Simulation summary

[DFT-r2SCAN] Co4ZnGa11 in P2/m: principal EFG component Vzz at the Zn site = -12.2 ×10²¹ V/m², Zn quadrupolar asymmetry parameter ηQ = 0.09, magnitude of e²qQ/h at the Zn site = 35.9 MHz, highest pure quadrupole resonance frequency of zinc = 10.7 MHz
[DFT-r2SCAN] intermetallic Ca2Cu3Zn4 in No. 69: interband imaginary permittivity ε″ at 0.5 eV = 124, interband imaginary permittivity ε″ at 0.75 eV = 62, interband imaginary permittivity ε″ at 1 eV = 37, interband imaginary permittivity ε″ at 1.25 eV = 28, interband imaginary permittivity ε″ at 1.5 eV = 20, interband imaginary permittivity ε″ at 2 eV = 16
[DFT-r2SCAN] Y8NiSe3S4 in R-3m: bulk modulus K = 81 GPa
[PET-MAD-S 1.6 (machine-learned potential)] zinc cadmium aluminum telluride ZnCd2Al2Te6 in No. 1: softest optical mode frequency at q = 0 (negative if unstable) = 37.67 cm^-1